| crystal | space group | theory | incompressibility [GPa] | experimental value |
|---|---|---|---|---|
| Ni2GeF8 | C2/m | r²SCAN+U | 89 | - |
| La2Si3 | Cmcm, no. 63 | r2SCAN | 79 | - |
| AgCu4Sn | F-43m, no. 216 | HSE06 | 104 | - |
| V5Mo3 | P4/mmm, no. 123 | r2SCAN | 222 | - |
| Hf2Zr2O | P4/mmm, no. 123 | BEEF-vdW | 133 | - |
| fluorite-type manganese difluoride | - | r²SCAN+U | 116 | MnF2 (rutile, P42/mnm): bulk modulus = 88.3 GPa (single crystal, 293 K, from measured elastic constants, ultrasonic light diffraction) |
| YAlTiO5 | Pbam | r2SCAN | 189 | - |
| Mn8Si | I4/mmm, no. 139 | SevenNet-l3i5 (machine-learned potential) | 203 | - |
| ZrRh | Pm-3m, no. 221 | r2SCAN | 175 | - |
| TaV5Mn6 | Cmmm, no. 65 | r2SCAN | 92 | - |
| C6H4Cl2 | P21/c, no. 14 | r²SCAN+rVV10 | 11 | - |
| Ti2Ir3In | P4/mmm, no. 123 | r2SCAN | 212 | - |
| Pt5Sn2 | P4/mmm, no. 123 | r2SCAN | 193 | - |
| Sc6MnP2 | P-62m | r2SCAN | 79 | - |
| Sr5In2Bi | I4/mcm, no. 140 | r2SCAN | 25 | - |
| Zn6S3Se2Te | P31m, no. 157 | PBEsol | 67 | - |
| ordered BeGeAs1.5P0.5 | C2, no. 5 | r2SCAN | 80 | - |
| BaTb2Se4 | Pnma, no. 62 | r2SCAN | 55 | - |
| NbNiRuCu | Pmmm, no. 47 | r2SCAN | 230 | - |
| MoZn3Ga3 | R-3m | PBEsol | 117 | - |
| ZrNb | P4/nmm, no. 129 | r2SCAN | 117 | - |
| In2PSb | P3m1 | r2SCAN | 52 | - |
| Sc3NiZn2 | Cmmm | r2SCAN | 91 | - |
| SrMg2Sb2 | P-3m1, no. 164 | r²SCAN+rVV10 | 43 | - |
| TlCuZrTe3 | Cmcm | r2SCAN | 32 | - |
| NaReH2Cl8 | P-1, no. 2 | r²SCAN+rVV10 | 12 | - |
| HfO2 (hafnia) | Pbcn, no. 60 | r2SCAN | 191 | HfO2 (PbCl2 type, Pnma): bulk modulus = 340 GPa |
| Zr6AlSn | P4/mmm, no. 123 | PET-OMAD-S (machine-learned potential) | 95 | - |
| Ca2Al3Sn | R-3m, no. 166 | r2SCAN | 56 | - |
| RuAgF6 | P-31c, no. 163 | SevenNet-0 (machine-learned potential) | 10 | - |
| La2AgZn | Fm-3m | r2SCAN | 52 | - |
| Ba2In3Ga | Cm | r2SCAN | 35 | - |